DFT results

When triclinic AlO$_4$V(010) (space group P$\bar{1}$) (terminated by O over AlO (out of Al$_2$VO$_2$), V, O, O and O, from the bulk band edges) is calculated with DFT-HSE06, the surface ionization energy is 9.1 eV.